Simulation summary

Compound & Space group & Method & Energy above hull (E_hull) [meV atom⁻¹] & Energy of cohesion [eV/atom] & ρ [g cm⁻³] & ΔHf (incl. SOC) [eV/atom] \\
\hline
ordered Ga0.5Al0.5Te & Pnma & r2SCAN+rVV10 & 94 & 3.29 & 4.96 & -0.337 \\